DFT results

HgPb₃Se₄ (space group No. 160) was studied in LDA, where its cell volume V (hexagonal axes, Z = 3) equals 801.5 Å³.
Within r2SCAN+rVV10, BiInSr₂N (space group No. 123) is found to have a cell volume V (Z = 1) of 129.2 Å³ and a volume per atom of 25.84 Å³.
WSeTe (space group No. 186) was studied in PBE+D3(BJ), where its cell volume V equals 131.5 Å³ and its number of atoms in the cell equals 6.
In₄SbAs₃ (space group No. 215) was studied in GFN1-xTB (tight binding), where its cell volume V (8 atoms) equals 237.8 Å³ and its volume per atom equals 29.73 Å³.